According to PBE+D3(BJ), Na2KCs in No. 123 has a volume of the conventional unit cell (4 atoms) of 231.0 Å³.
At the GGA-PBEsol level, CaSrB4C4 in No. 97 shows a unit-cell volume of 220.4 Å³ and a number of atoms in the cell of 20.
At the r²SCAN level, Mo3W in No. 10 shows a unit cell volume (4 atoms) of 63.06 Å³ and a volume per atom of 15.76 Å³.
According to SG4, PbTe2 in No. 205 has a conventional cell volume (Z = 4) of 439.8 Å³ and a volume per atom of 36.65 Å³.
According to r²SCAN, Al3MnLa in No. 221 has a unit cell volume of 101.1 Å³ and a number of atoms in the cell of 5.
At the r²SCAN level, Pb2Cd2SeS3 in No. 5 shows a unit cell volume (16 atoms) of 384.5 Å³.
According to GGA-PBEsol, Pt3Nd in No. 221 has a unit cell volume of 69.12 Å³ and a number of formula units Z of 1.
According to GGA-PBEsol, GeSiO4 in P21 has a volume of the unit cell (12 atoms) of 175.1 Å³.
According to r²SCAN, HfSc2N3 in No. 12 has a unit cell volume (Z = 4) of 274.1 Å³ and a volume per atom of 11.42 Å³.
At the r2SCAN+rVV10 level, SnCrSe2 in No. 11 shows a unit cell volume (Z = 2) of 186.6 Å³.
According to r²SCAN, Ir5La in No. 191 has a volume of the unit cell of 107.2 Å³, a number of formula units Z of 1 and a volume per atom of 17.87 Å³.
At the TM level, Zr6CB5 in No. 123 shows a volume of the unit cell (Z = 1) of 170.7 Å³.
According to r²SCAN, MnV7 in No. 139 has a unit-cell volume (Z = 2) of 204.7 Å³.
According to r2SCAN+rVV10, Tl5Te2Cl in No. 140 has a unit cell volume (32 atoms) of 1025 Å³.
At the r2SCAN+rVV10 level, Ni4YPSe4 in No. 143 shows a conventional cell volume of 1516 Å³ and a number of atoms in the cell of 80.
According to r2SCAN+rVV10, MnBa2S3 in No. 62 (remark: not the ground state) has a unit-cell volume (24 atoms) of 649.6 Å³.